{"compound": "KRuO3", "space_group": "Pm-3m", "method": "CHGNet 0.3.0 (machine-learned potential)", "volume of the unit cell (Z = 1) [Å³]": 61.02, "volume per atom [Å³]": 12.20}
{"compound": "Al1 N3 Sc2", "space_group": "I4/mmm", "method": "PET-OMat-S (machine-learned potential)", "volume of the conventional unit cell [Å³]": 128.1, "number of atoms in the cell": 12}
{"compound": "tantalum oxytrifluoride (TaOF₃)", "space_group": "P4₂/mnm", "method": "r2SCAN+rVV10", "volume of the conventional unit cell [Å³]": 263.6, "number of atoms in the cell": 20, "volume per atom [Å³]": 13.18}
{"compound": "Bi6 Ca5 Cl12 O8", "space_group": "Immm", "method": "DFT (r2SCAN)", "volume of the conventional unit cell (Z = 2) [Å³]": 1340}
{"compound": "Ca1 Cu2 Se4 Si1", "space_group": "I4̄2m", "method": "MACE-MPA-0 (machine-learned potential)", "volume of the unit cell (16 atoms) [Å³]": 371.5, "volume per atom [Å³]": 23.22}
{"compound": "Rh1 Ru2 Ta1", "space_group": "I4̄m2", "method": "MACE-MPA-0 (machine-learned potential)", "unit cell volume (Z = 2) [Å³]": 119.0}
{"compound": "Al1 Mg2 Ni2", "space_group": "Immm", "method": "BEEF-vdW", "volume of the unit cell [Å³]": 156.8, "number of formula units Z": 2}
{"compound": "Mg1 Sb2 Se2 Te2", "space_group": "R3̄m", "method": "r2SCAN+rVV10", "unit cell volume (hexagonal axes, 21 atoms) [Å³]": 593.2}
{"compound": "Hf1 Li4 Na4 O8 Sn1", "space_group": "P1̄", "method": "MACE-MPA-0 (machine-learned potential)", "cell volume V (18 atoms) [Å³]": 224.5}
{"compound": "SrBeSi2N4", "space_group": "P-62c", "method": "DFT-PBE", "unit cell volume (16 atoms) [Å³]": 196.6}
{"compound": "TaWMoP3", "space_group": "R3", "method": "DFT-PBE", "cell volume V (hexagonal axes, Z = 3) [Å³]": 270.5}
{"compound": "Cl6 In2 La1 Na1", "space_group": "R3", "method": "DFT (r2SCAN)", "conventional cell volume (hexagonal axes, 30 atoms) [Å³]": 952.3}
{"compound": "iron trifluoride (FeF₃)", "space_group": "Cmmm", "method": "r2SCAN+U", "unit cell volume [Å³]": 247.8, "number of formula units Z": 4, "volume per atom [Å³]": 15.49}
{"compound": "Ga1 In2 N3", "space_group": "P3̄m1", "method": "PET-OMat-S+D3(BJ) (machine-learned potential)", "cell volume [Å³]": 70.07, "number of atoms in the cell": 6}
{"compound": "Lu2 Ni1 S6 Si1", "space_group": "P4/mmm", "method": "DFT-PBEsol", "volume of the unit cell (Z = 1) [Å³]": 177.0, "volume per atom [Å³]": 17.70}
{"compound": "titanium (Ti)", "space_group": "P6/mmm", "method": "PET-OMat-S (machine-learned potential)", "unit cell volume (3 atoms) [Å³]": 51.43}
{"compound": "Mg5 S4 Se1", "space_group": "I4/mmm", "method": "DFT-PBEsol", "cell volume [Å³]": 359.5, "number of formula units Z": 2, "volume per atom [Å³]": 17.98}
{"compound": "C1 Mo1 N2 Nb3", "space_group": "Imm2", "method": "PET-MAD-S 1.6 (machine-learned potential)", "conventional cell volume [Å³]": 166.4, "number of atoms in the cell": 14}
{"compound": "Ca1 La1 Pt10", "space_group": "Pmmm", "method": "DFT (r2SCAN)", "unit-cell volume [Å³]": 220.9, "number of atoms in the cell": 12}
{"compound": "As3 Ca1 Ge1 Rh6", "space_group": "P6̄m2", "method": "DFT (r2SCAN)", "cell volume [Å³]": 170.1, "number of atoms in the cell": 11}
{"compound": "P2 Sc1 Ti2 Zr1", "space_group": "I4mm", "method": "hybrid DFT (HSE06)", "unit-cell volume [Å³]": 196.2, "number of formula units Z": 2, "volume per atom [Å³]": 16.35}
{"compound": "Al2 Cd1 Ga2 Hg1 Te8", "space_group": "C2", "method": "DFT-PBEsol", "unit cell volume [Å³]": 882.7, "number of atoms in the cell": 28, "volume per atom [Å³]": 31.52}
{"compound": "C6H16O14", "space_group": "P-1", "method": "HSE06+D3", "unit cell volume [Å³]": 258.8, "number of formula units Z": 1, "volume per atom [Å³]": 7.188}
{"compound": "Cu1 Ir7 La16 O48", "space_group": "P1̄", "method": "r2SCANh", "cell volume V [Å³]": 1047, "number of formula units Z": 1, "volume per atom [Å³]": 14.54}